Simulation summary

Q: What does optB88-vdW give for Ni2SiO4 (Fd-3m) (remark: in its own antiferromagnetic order)?
A: The magnetic moment per formula unit is 0.00 μB.

Q: What does PBEsol give for Ti6C5 (No. 164)?
A: The total magnetic moment is 0.00 μB per formula unit.

Task: estimate the r2SCAN result for Cu2Mn3S4 (Cc).
Answer: magnetic moment per formula unit 0.00 μB

Q: What does r2SCAN+U give for SnIn2FeO6 (No. 73)?
A: The total spin moment per formula unit is 0.00 μB.

Task: estimate the r2SCAN+rVV10 result for Au2CuSr3 (No. 62).
Answer: total magnetic moment per formula unit 0.00 Bohr magnetons

Task: estimate the r2SCAN result for L12 NiFe3.
Answer: total magnetic moment per formula unit 9.13 μB

Task: estimate the r2SCAN result for OsTcV2 (No. 225).
Answer: total spin moment 0.59 μB per formula unit

Q: What does r2SCAN give for BaSiN2 (Cmce)?
A: The magnetic moment per formula unit is 0.00 μB.

Task: estimate the r2SCAN result for CoPtFe2 (No. 47) (remark: another spin order may be lower).
Answer: total spin moment per formula unit 8.02 μB

Task: estimate the HSE06 result for Ca2MoO5 (P1).
Answer: magnetic moment per formula unit 0.00 μB

Task: estimate the LDA+U result for λ-MnO2 (remark: other calculations of this phase find no net moment).
Answer: total magnetic moment 3.0 μB per formula unit

Q: What does PBEsol give for Ni2Y2O7 (No. 227)?
A: The total magnetic moment is 0.00 μB/formula unit.

Q: What does HSE06 give for IrMnY2O6 (No. 14)?
A: The magnetic moment is 0.00 μB/formula unit.

Task: estimate the r2SCAN result for Eu3Dy2Si3 (P63/mcm) (remark: 4f moments left out; the magnetic order is undecided).
Answer: magnetic moment 0.00 μB/formula unit

Task: estimate the r2SCAN result for Ga9Ru5Y2 (No. 139).
Answer: net moment 0.00 μB/formula unit

Q: What does r2SCAN give for PmHO (No. 166) (remark: 4f moments left out)?
A: The magnetic moment is 0.00 μB per formula unit.

Q: What does MS-PBEl give for Fe3PuB2 (No. 191) (remark: doubtful; another spin order may be lower)?
A: The total magnetic moment per formula unit is 2.67 μB.

Q: What does PBEsol give for A-Ce2O3 (remark: other calculations of this phase find no net moment)?
A: The net magnetic moment is 2.00 μB/formula unit.

Q: What does r2SCAN+rVV10 give for Mg3ZnSe4 (I-42m)?
A: The net magnetic moment is 0.00 μB/formula unit.

Q: What does r2SCAN give for Fe4GeSi3 (R3) (remark: other calculations of this phase find no net moment)?
A: The total magnetic moment is 4.46 μB per formula unit.

Task: estimate the r2SCAN+rVV10 result for Bi2Cs3Br9 perovskite.
Answer: net magnetic moment 0.00 μB/formula unit

Task: estimate the r2SCAN result for HgZn3 (Pnma).
Answer: magnetic moment per formula unit 0.00 μB

Task: estimate the HSEsol result for Sn7In32SeS32 (No. 146).
Answer: magnetic moment 0.00 μB/formula unit

Task: estimate the PBE0 result for RuHf3Ca24O32 (No. 221) (remark: the magnetic order is undecided).
Answer: magnetic moment per formula unit 2.00 μB

Q: What does r2SCAN give for SnGeSi2 (No. 33)?
A: The total magnetic moment is 0.00 μB/formula unit.

Task: estimate the r2SCAN result for Zn2FeMg2O5 (No. 12).
Answer: total magnetic moment 0.00 μB/formula unit

Q: What does WC give for Pb3Co2 (No. 164) (remark: another spin order may be lower)?
A: The net moment per formula unit is 1.25 μB.

Task: estimate the r2SCAN result for NbAs (No. 109).
Answer: magnetic moment 0.00 μB/formula unit

Task: estimate the r2SCAN+rVV10 result for PdSeS (No. 29).
Answer: total magnetic moment per formula unit 0.00 μB

Task: estimate the HSE06 result for NiSiO3 (No. 148) (remark: other calculations of this phase find no net moment).
Answer: total magnetic moment 2.0 μB per formula unit

Task: estimate the r2SCAN result for VRuB4 (Pmmn).
Answer: total spin moment 0.00 μB per formula unit

Task: estimate the r2SCAN result for RuCoTc2 (No. 63).
Answer: magnetic moment 0.00 μB per formula unit